First-principles data

With r²SCAN + SOC, we obtain for SrAgAs (strontium silver arsenide) (P6₃/mmc) (remark: The undoped crystal's own electrons and holes change the coefficient by 10 μV/K or more up to 10¹⁸ per cm³ at 300 K, up to 10¹⁹ at 600 K and up to 10¹⁹ at 900 K, and the second set's often at heavier doping and lower temperature too. Those values, of which some even have their sign reversed, hang on the gap, and on giving electrons and holes the same relaxation time. r2SCAN usually makes a gap too narrow. HSE06 gives these bands a gap of 0.32 eV) an intrinsic Seebeck coefficient at 300 K of -117 uV/K, an intrinsic Seebeck coefficient at 600 K of -74 uV/K and an intrinsic Seebeck coefficient at 900 K of -41 uV/K. Calculations on Sn₂In₂CuAgS₈ (Imm2) with r²SCAN + SOC (remark: The undoped crystal's own electrons and holes change the coefficient by 10 μV/K or more up to 10¹⁸ per cm³ at 600 K and up to 10¹⁹ at 900 K, and the second set's often at heavier doping and lower temperature too. Those values, of which some even have their sign reversed, hang on the gap, and on giving electrons and holes the same relaxation time. r2SCAN usually makes a gap too narrow. HSE06 gives these bands a gap of 1.38 eV) yield a Seebeck tensor component Saa at 600 K without doping of -402 uV/K, a Seebeck tensor component Saa at 900 K without doping of -307 uV/K, an intrinsic Sbb(600 K) of -474 uV/K, an intrinsic Sbb(900 K) of -331 uV/K, a Sc (undoped, 600 K) of -476 uV/K and a Sc (undoped, 900 K) of -352 uV/K. Calculations on AuAsS (Pca2₁) with HSE06 + SOC yield a Seebeck tensor component Saa at 600 K without doping of 405 uV/K, a Seebeck tensor component Saa at 900 K without doping of 363 uV/K, an intrinsic Sbb(600 K) of -422 uV/K, an intrinsic Sbb(900 K) of -349 uV/K, a Sc (undoped, 600 K) of -305 uV/K and a Sc (undoped, 900 K) of -201 uV/K. Calculations on TiSe₃ (titanium selenide) (P2₁/m) with HSE06 + SOC yield an intrinsic Seebeck coefficient at 300 K of -201 uV/K, an intrinsic Seebeck coefficient at 600 K of -192 uV/K and an intrinsic Seebeck coefficient at 900 K of -180 uV/K. Calculations on BiSr₄SbO (I4mm) with r²SCAN + SOC (remark: The undoped crystal's own electrons and holes change the coefficient by 10 μV/K or more up to 10¹⁸ per cm³ at 900 K, and the second set's often at heavier doping and lower temperature too. Those values hang on the gap, and on giving electrons and holes the same relaxation time. r2SCAN usually makes a gap too narrow. HSE06 gives these bands a gap of 1.11 eV) yield an intrinsic Seebeck coefficient at 600 K of -155 uV/K and an intrinsic Seebeck coefficient at 900 K of -122 uV/K. Calculations on LaPS (Pnma) with r²SCAN + SOC (remark: The undoped crystal's own electrons and holes change the coefficient by 10 μV/K or more up to 10¹⁹ per cm³ at 600 K and up to 10²⁰ at 900 K, and the second set's often at heavier doping and lower temperature too. Those values, of which some even have their sign reversed, hang on the gap, and on giving electrons and holes the same relaxation time. r2SCAN usually makes a gap too narrow. HSE06 gives these bands a gap of 0.73 eV) yield a Sc (undoped, 300 K) of -803 uV/K, a Sc (undoped, 600 K) of -439 uV/K and a Sc (undoped, 900 K) of -319 uV/K. With HSE06 + SOC, we obtain for kesterite-type ZnCu₂GeSe₄ a Seebeck tensor component Saa at 600 K without doping of -550 uV/K, a Seebeck tensor component Saa at 900 K without doping of -335 uV/K, a Sc (undoped, 600 K) of -503 uV/K and a Sc (undoped, 900 K) of -250 uV/K. Calculations on Hf2Pd2InBi (I-42d) with r²SCAN + SOC (remark: The undoped crystal's own electrons and holes change the coefficient by 10 μV/K or more up to 10¹⁹ per cm³ at 600 K and up to 10²⁰ at 900 K, and the second set's often at heavier doping and lower temperature too. Those values, of which some even have their sign reversed, hang on the gap, and on giving electrons and holes the same relaxation time. HSE06 gives these bands a gap of 0.46 eV) yield an intrinsic Seebeck coefficient at 300 K of -115 uV/K, an intrinsic Seebeck coefficient at 600 K of -51 uV/K and an intrinsic Seebeck coefficient at 900 K of -38 uV/K. With HSE06 + SOC, we obtain for CdCu₂SiTe₂S₂ (C2) an intrinsic Seebeck coefficient at 900 K of -474 uV/K. Calculations on Ba₃Sb₂O (Pbam) with r²SCAN + SOC (remark: The undoped crystal's own electrons and holes change the coefficient by 10 μV/K or more up to 10¹⁸ per cm³ at 600 K and up to 10¹⁹ at 900 K, and the second set's often at heavier doping and lower temperature too. Those values, of which some even have their sign reversed, hang on the gap, and on giving electrons and holes the same relaxation time. r2SCAN usually makes a gap too narrow. HSE06 gives these bands a gap of 0.90 eV) yield an intrinsic Sbb(300 K) of -790 uV/K, an intrinsic Sbb(600 K) of -458 uV/K and an intrinsic Sbb(900 K) of -308 uV/K. With r²SCAN + SOC, we obtain for InGa₂As₃ (indium gallium arsenide) (Cc) (remark: The undoped crystal's own electrons and holes change the coefficient by 10 μV/K or more up to 10¹⁸ per cm³ at 900 K, and the second set's often at heavier doping and lower temperature too. Those values hang on the gap, and on giving electrons and holes the same relaxation time. r2SCAN usually makes a gap too narrow. HSE06 gives these bands a gap of 0.91 eV) an intrinsic Seebeck coefficient along the direction of highest electrical conductivity at 300 K of -734 uV/K, an intrinsic Seebeck coefficient along the direction of highest electrical conductivity at 600 K of -353 uV/K, an intrinsic Seebeck coefficient along the direction of highest electrical conductivity at 900 K of -227 uV/K, an intrinsic S at T = 300 K along the principal axis with the second-largest σ of -773 uV/K, an intrinsic S at T = 600 K along the principal axis with the second-largest σ of -366 uV/K and an intrinsic S at T = 900 K along the principal axis with the second-largest σ of -233 uV/K. With r²SCAN + SOC, we obtain for Zr2Pd2AlSb (I-42d) (remark: The undoped crystal's own electrons and holes change the coefficient by 10 μV/K or more up to 10¹⁹ per cm³ at 600 K and up to 10²⁰ at 900 K, and the second set's often at heavier doping and lower temperature too. Those values, of which some even have their sign reversed, hang on the gap, and on giving electrons and holes the same relaxation time. HSE06 gives these bands a gap of 0.79 eV) an intrinsic Seebeck coefficient at 600 K of -304 uV/K and an intrinsic Seebeck coefficient at 900 K of -242 uV/K. Calculations on SnAg₂TeSe₂ (Cmc2₁) with HSE06 + SOC yield a Seebeck tensor component Saa at 600 K without doping of -468 uV/K, a Seebeck tensor component Saa at 900 K without doping of -324 uV/K, an intrinsic Sbb(600 K) of -360 uV/K, an intrinsic Sbb(900 K) of -240 uV/K, a Sc (undoped, 600 K) of -394 uV/K and a Sc (undoped, 900 K) of -254 uV/K. With r²SCAN + SOC, we obtain for wurtz-stannite CdCu₂SiSe₄ (remark: The undoped crystal's own electrons and holes change the coefficient by 10 μV/K or more up to 10¹⁸ per cm³ at 900 K, and the second set's often at heavier doping and lower temperature too. Those values hang on the gap, and on giving electrons and holes the same relaxation time. r2SCAN usually makes a gap too narrow. HSE06 gives these bands a gap of 1.53 eV) a Seebeck tensor component Saa at 600 K without doping of -400 uV/K, a Seebeck tensor component Saa at 900 K without doping of -290 uV/K, an intrinsic Sbb(600 K) of -597 uV/K, an intrinsic Sbb(900 K) of -408 uV/K, a Sc (undoped, 600 K) of -582 uV/K and a Sc (undoped, 900 K) of -386 uV/K. With r²SCAN + SOC, we obtain for CdCu₂GeTeSe₃ (Cm) (remark: The undoped crystal's own electrons and holes change the coefficient by 10 μV/K or more up to 10¹⁸ per cm³ at 300 K, up to 10¹⁹ at 600 K and up to 10²⁰ at 900 K, and the second set's often at heavier doping and lower temperature too. Those values, of which some even have their sign reversed, hang on the gap, and on giving electrons and holes the same relaxation time. r2SCAN usually makes a gap too narrow. HSE06 gives these bands a gap of 0.72 eV) an intrinsic Seebeck coefficient at 300 K of -158 uV/K, an intrinsic Seebeck coefficient at 600 K of -110 uV/K and an intrinsic Seebeck coefficient at 900 K of -93 uV/K. Calculations on ZrPdGe (Pnma) with HSE06 + SOC yield a Sc (undoped, 300 K) of -34 uV/K, a Sc (undoped, 600 K) of -31 uV/K and a Sc (undoped, 900 K) of -33 uV/K. Calculations on LiGaRh4O8 (F-43m) with r²SCAN + SOC (remark: The undoped crystal's own electrons and holes change the coefficient by 10 μV/K or more up to 10¹⁹ per cm³ at 900 K, and the second set's often at heavier doping and lower temperature too. Those values, of which some even have their sign reversed, hang on the gap, and on giving electrons and holes the same relaxation time. r2SCAN usually makes a gap too narrow. HSE06 gives these bands a gap of 2.67 eV; The holes are so heavy that they may hop rather than move in bands, which the calculation assumes) yield an intrinsic Seebeck coefficient at 900 K of -661 uV/K. With HSE06 + SOC, we obtain for LiAg₃O₂ (lithium silver oxide) (Ibam) a Seebeck tensor component Saa at 900 K without doping of -442 uV/K, an intrinsic Sbb(900 K) of -719 uV/K and a Sc (undoped, 900 K) of 262 uV/K. With r²SCAN + SOC, we obtain for ZnSnAs₂ (zinc tin arsenide) (R3m) (remark: The undoped crystal's own electrons and holes change the coefficient by 10 μV/K or more up to 10¹⁹ per cm³ at 300 K, up to 10²⁰ at 600 K and up to 10²⁰ at 900 K, and the second set's often at heavier doping and lower temperature too. Those values, of which some even have their sign reversed, hang on the gap, and on giving electrons and holes the same relaxation time. r2SCAN usually makes a gap too narrow. HSE06 gives these bands a gap of 0.04 eV) an intrinsic Seebeck coefficient at 300 K of -82 uV/K, an intrinsic Seebeck coefficient at 600 K of -94 uV/K and an intrinsic Seebeck coefficient at 900 K of -92 uV/K. With r²SCAN + SOC, we obtain for La₄O₄Se₂S (Amm2) a Seebeck tensor component Saa at 900 K without doping of -803 uV/K and an intrinsic Sbb(900 K) of 692 uV/K. With HSE06 + SOC, we obtain for orthorhombic RuB₂ an intrinsic Seebeck coefficient at 300 K of 1 uV/K, an intrinsic Seebeck coefficient at 600 K of 2 uV/K and an intrinsic Seebeck coefficient at 900 K of 2 uV/K. With r²SCAN + SOC, we obtain for BiBa₄PO (I4mm) (remark: The undoped crystal's own electrons and holes change the coefficient by 10 μV/K or more up to 10¹⁸ per cm³ at 600 K and up to 10¹⁹ at 900 K, and the second set's often at heavier doping and lower temperature too. Those values hang on the gap, and on giving electrons and holes the same relaxation time. r2SCAN usually makes a gap too narrow. HSE06 gives these bands a gap of 0.69 eV) a Seebeck tensor component Saa at 300 K without doping of -27 uV/K, a Seebeck tensor component Saa at 600 K without doping of -32 uV/K, a Seebeck tensor component Saa at 900 K without doping of -44 uV/K, a Sc (undoped, 300 K) of -238 uV/K, a Sc (undoped, 600 K) of -194 uV/K and a Sc (undoped, 900 K) of -155 uV/K. Calculations on BaSb (barium antimonide) (P6̄2m) with r²SCAN + SOC (remark: The undoped crystal's own electrons and holes change the coefficient by 10 μV/K or more up to 10¹⁹ per cm³ at 600 K and up to 10²⁰ at 900 K, and the second set's often at heavier doping and lower temperature too. Those values, of which some even have their sign reversed, hang on the gap, and on giving electrons and holes the same relaxation time. r2SCAN usually makes a gap too narrow. HSE06 gives these bands a gap of 0.50 eV) yield a Seebeck tensor component Saa at 300 K without doping of 257 uV/K, a Seebeck tensor component Saa at 600 K without doping of 206 uV/K, a Seebeck tensor component Saa at 900 K without doping of 181 uV/K, a Sc (undoped, 300 K) of -463 uV/K, a Sc (undoped, 600 K) of -335 uV/K and a Sc (undoped, 900 K) of -300 uV/K. With HSE06 + SOC, we obtain for Li₈Pb₃ intermetallic (R3̄m) a Seebeck tensor component Saa at 900 K without doping of 8 uV/K, a Sc (undoped, 300 K) of -6 uV/K, a Sc (undoped, 600 K) of -9 uV/K and a Sc (undoped, 900 K) of -10 uV/K. With HSE06 + SOC, we obtain for C₂H₆Ag₂N₁₂ (C2/c) (remark: The electrons are so heavy that they may hop rather than move in bands, which the calculation assumes) an intrinsic Seebeck coefficient at 900 K of 775 uV/K. Calculations on B₂CS (I4̄2d) with r²SCAN + SOC yield a Seebeck tensor component Saa at 900 K without doping of -227 uV/K and a Sc (undoped, 900 K) of 929 uV/K. With r²SCAN + SOC, we obtain for AgF (silver fluoride) (P6₃/mmc) (remark: The undoped crystal's own electrons and holes change the coefficient by 10 μV/K or more up to 10¹⁹ per cm³ at 300 K, up to 10²⁰ at 600 K and up to 10²¹ at 900 K, and the second set's often at heavier doping and lower temperature too. Those values, of which some even have their sign reversed, hang on the gap, and on giving electrons and holes the same relaxation time. r2SCAN usually makes a gap too narrow. HSE06 gives these bands a gap of 1.43 eV) a Seebeck tensor component Saa at 300 K without doping of -238 uV/K, a Seebeck tensor component Saa at 600 K without doping of -150 uV/K, a Seebeck tensor component Saa at 900 K without doping of -125 uV/K, a Sc (undoped, 300 K) of -33 uV/K, a Sc (undoped, 600 K) of -21 uV/K and a Sc (undoped, 900 K) of -27 uV/K. Calculations on Te₃Se₄ (C2/m) with HSE06 + SOC yield an intrinsic Seebeck coefficient along the direction of highest electrical conductivity at 300 K of 0 uV/K, an intrinsic Seebeck coefficient along the direction of highest electrical conductivity at 600 K of 1 uV/K, an intrinsic Seebeck coefficient along the direction of highest electrical conductivity at 900 K of 3 uV/K, an intrinsic S at T = 300 K along the principal axis with the second-largest σ of 5 uV/K, an intrinsic S at T = 600 K along the principal axis with the second-largest σ of 13 uV/K and an intrinsic S at T = 900 K along the principal axis with the second-largest σ of 24 uV/K. Calculations on ZnCdGe₂As₄ (I4̄) with r²SCAN + SOC (remark: The undoped crystal's own electrons and holes change the coefficient by 10 μV/K or more up to 10¹⁹ per cm³ at 600 K and up to 10¹⁹ at 900 K, and the second set's often at heavier doping and lower temperature too. Those values, of which some even have their sign reversed, hang on the gap, and on giving electrons and holes the same relaxation time. r2SCAN usually makes a gap too narrow. HSE06 gives these bands a gap of 0.69 eV) yield a Seebeck tensor component Saa at 300 K without doping of -348 uV/K, a Seebeck tensor component Saa at 600 K without doping of -170 uV/K, a Seebeck tensor component Saa at 900 K without doping of -119 uV/K, a Sc (undoped, 300 K) of -337 uV/K, a Sc (undoped, 600 K) of -168 uV/K and a Sc (undoped, 900 K) of -112 uV/K. With HSE06 + SOC, we obtain for AgGeSiP₃ (Cm) a Seebeck coefficient S of the undoped material at 300 K along the principal axis of lowest conductivity of -82 uV/K, a Seebeck coefficient S of the undoped material at 600 K along the principal axis of lowest conductivity of 42 uV/K and a Seebeck coefficient S of the undoped material at 900 K along the principal axis of lowest conductivity of -8 uV/K. With HSE06 + SOC, we obtain for AgAuCl₄ (silver gold chloride) (C2/c) an intrinsic Seebeck coefficient at 900 K of -432 uV/K. With r²SCAN + SOC, we obtain for Dy₂CdGe₂ (dysprosium cadmium germanide) (P4/mbm) (remark: The undoped crystal's own electrons and holes change the coefficient by 10 μV/K or more up to 10²¹ per cm³ at 300 K, up to 10²¹ at 600 K and up to 10²¹ at 900 K, and the second set's often at heavier doping and lower temperature too. Those values hang on the overlap, and on giving electrons and holes the same relaxation time. r2SCAN can close a real gap. In the DFT code and without spin-orbit coupling, HSE06 gives these bands no gap) a Seebeck tensor component Saa at 300 K without doping of 7 uV/K, a Seebeck tensor component Saa at 600 K without doping of 17 uV/K, a Seebeck tensor component Saa at 900 K without doping of 27 uV/K, a Sc (undoped, 300 K) of -10 uV/K, a Sc (undoped, 600 K) of -17 uV/K and a Sc (undoped, 900 K) of -22 uV/K.